Calculated properties

compound	space group	theory	result
Co3Pb2S2	R-3m	GGA-PBEsol	unit cell volume (hexagonal axes, Z = 3) 338.1 Å³; volume per atom 16.10 Å³
Cr3Mo5	Im-3m	SevenNet-l3i5 (machine-learned potential)	unit cell volume (16 atoms) 228.9 Å³
Ga3AlPSb3	Amm2	r²SCAN	unit cell volume 428.5 Å³; number of formula units Z 2
Ba5O4	I4/m	r²SCAN+rVV10	unit cell volume (18 atoms) 430.0 Å³
Ag3Hg3Sn4O12	P-62m	r²SCAN	unit cell volume (22 atoms) 347.4 Å³
RbK2LuBr6	R3	r²SCAN+SOC	unit cell volume (hexagonal axes) 1173 Å³; number of formula units Z 3; volume per atom 39.09 Å³
BaY2Au3Ge3	P-3m1	GGA-PBE	unit cell volume 426.1 Å³; number of formula units Z 2
Heusler NbCo2Ga	-	MS1	unit cell volume (Z = 4) 207.3 Å³
Al5YN6	P4/mmm	r²SCAN	unit cell volume 115.7 Å³; number of atoms in the cell 12
AlSb (aluminum antimonide)	P42/mnm	GGA-PBEsol	unit cell volume 245.7 Å³; number of formula units Z 4
Sn2SSe	P4/mmm	r²SCAN	unit cell volume (4 atoms) 103.7 Å³
Mg2CdZnTe3Se	Pmm2	HSE	unit cell volume 247.7 Å³; number of formula units Z 1; volume per atom 30.96 Å³
spinel cadmium indate	Fd-3m	PBE0	unit cell volume (Z = 8) 776.2 Å³; volume per atom 13.86 Å³
Ca2CdSi	Fm-3m	GGA-PBEsol	unit cell volume (Z = 4) 385.6 Å³
RbZn4P3	P4/mmm	LAK	unit cell volume 170.2 Å³; number of formula units Z 1; volume per atom 21.27 Å³
InGaSe2	P3m1	PBE+D3(BJ)	unit cell volume 214.2 Å³; number of formula units Z 2; volume per atom 26.78 Å³